V4S7 (P21/m) by r²SCAN => TDDFT reflectance at 58.4 nm 11.0 %, TDDFT reflectance at 30.4 nm 0.06 %, absorption length at 58.4 nm (TDDFT) 12.6 nm, absorption length at 30.4 nm (TDDFT) 105.6 nm
TiMoC2 (R-3m) by LDA => TDDFT reflectance at 58.4 nm 31.4 %, TDDFT reflectance at 30.4 nm 1.93 %, absorption length at 58.4 nm (TDDFT) 5.6 nm, absorption length at 30.4 nm (TDDFT) 9.0 nm